rhombohedral MoS2(0001)/SrBi2Ta2O9(110) / r²SCAN+rVV10 with HSE06 band edges / valence-band edge of MoS2 above that of SrBi2Ta2O9 1.32 eV / conduction-band edge of MoS2 above that of SrBi2Ta2O9 -1.01 eV
HfSn in P213, #198 / r2SCAN / reflectivity at 450 nm 42 % / reflectivity at 550 nm 44 % / reflectivity at 633 nm 47 % / reflectivity at 650 nm 47 %
ordered Fe2Ga0.5Al2.5 in P4/mmm, #123 / SevenNet-0 (machine-learned potential) (remark: doubtful: it relaxed to a cell whose proportions differ from the given one's by over 8%) / c44 12.91 GPa / Poisson's ratio (Voigt–Reuss–Hill average) 0.393 / polycrystalline P-wave velocity 5.554 km/s / v_t (polycrystal) 2.333 km/s / Debye temperature from elastic wave velocities 336.8 K
CdCN2 (cadmium carbodiimide) in C2/m, #12 / rVV10 / ⟨d_NN⟩ (Cd site, 2-fold coordination) 2.398 Å
ScSn2Y in Amm2, #38 / r2SCAN (remark: without LO-TO splitting) / maximum zone-center phonon frequency (no LO-TO splitting) 200 cm^-1
PS3Tl in Immm, #71, (110)-oriented surface, 15.4 Å thick film / HSE06 / surface ionization energy 6.31 eV
K2O15Si6Sn in P-1, #2 / r²SCAN shifted to the HSE06 gap / refractive index n (λ → ∞) 1.56 / high-frequency dielectric constant 2.43 / index of refraction at 589 nm 1.57 / long-wavelength Δn 0.009 / Δn at 589 nm 0.009 / Abbe number (ν_d) 77
C4TaTi5 in C2/m, #12 / r2SCAN / Ti 3d contribution to N(E_F) in states per eV per Ti atom 0.66 / Ta 5d contribution to N(E_F) in states per eV per Ta atom 0.21 / C 2p contribution to N(E_F) in states per eV per C atom 0.073
S6Sb2Si3 in P-1, #2 / r²SCAN+rVV10 / mass density 3.09 g cm⁻³ / energy above the convex hull of competing phases 22 meV atom⁻¹ / crystal binding energy relative to isolated atoms 4.09 eV atom⁻¹
CaAl2O4 in P63 / r2SCAN / incompressibility 85 GPa
Cr3Si-type trimolybdenum silicide, (221)-oriented surface / r2SCAN / γ_surf 3.03 J/m^2
CuFeGa2 in P4/mmm, #123, uniaxial strain ∥ [001]: +2.4% / BEEF-vdW / mean atomic volume 13.4 Å³ per atom